Simulation summary

r2SCAN+U+rVV10 gives triclinic CrF6O2Sb (P-1) a stiffness coefficient c24 of 2.8 GPa, a stiffness coefficient c25 of 0.0 GPa, a stiffness coefficient c26 of -4.6 GPa, a stiffness coefficient c34 of 1.3 GPa, a stiffness coefficient c35 of -7.2 GPa and a stiffness coefficient c36 of -2.1 GPa.

r2SCAN with HSE06 band edges predicts that a-Al2O3 with a crystalline VZrC2 metal gate, with 7 O/nm² at the interface (remark: a learned potential made the glass; doubtful) has a p-type barrier height of 4.075 eV.

EAM (force field) predicts that orthorhombic PdPt5 (Cmmm) (remark: without LO-TO splitting) has a top zone-centre optical mode of 178 1/cm.

DFT (r2SCAN) predicts that orthorhombic B4Rh5Y2 (Fmmm) has a minimum Rh–B interatomic distance of 2.10 Å and a minimum Y–B interatomic distance of 2.95 Å.